Calculations on Sc2CBi in P63/mmc with r2SCAN yield a field gradient Vzz (Bi) of -79.3 ×10²¹ V/m², a field gradient's asymmetry (Bi) of 0.00, a quadrupole coupling size (Bi) of 809 MHz and a highest NQR line (Bi) of 135 MHz.

With r2SCAN, we obtain for TaPt9Cu2 in P4/mmm a field gradient Vzz (Ta) of -3.01 ×10²¹ V/m², a field gradient's asymmetry (Ta) of 0.00, a quadrupole coupling size (Ta) of 231 MHz and a highest NQR line (Ta) of 49.5 MHz.